Calculated properties

| compound | symmetry | system | theory | remark | result |
|---|---|---|---|---|---|
| PdNiCuSn | Pmmm | +1.2% [001]/[010] shear strain | MACE-MPA-0 (machine-learned potential) | without LO-TO splitting | maximum zone-center phonon frequency (no LO-TO splitting) 205 1/cm |
| Cu₂GaAlTe₄ | I-4 | - | r²SCAN and r²SCAN+rVV10 | signs depend on the cell's orientation | optical-phonon contribution to the Pockels tensor element r41 -0.30 pm/V; optical-phonon contribution to the Pockels tensor element r63 -0.25 pm/V; optical-phonon contribution to the Pockels tensor element r51 -0.10 pm/V; optical-phonon contribution to the Pockels tensor element r13 -0.06 pm/V |
| LaRuGa₅ | P4/mmm | - | PBEsol | - | formation energy -0.5 eV per atom |
| Pu₂Pt₃Si₅ | Ibam | - | r²SCAN | - | mean Bader effective charge QB of Pu 1.47 e; mean Bader effective charge QB of Pt -1.76 e; mean Bader effective charge QB of Si 0.47 e |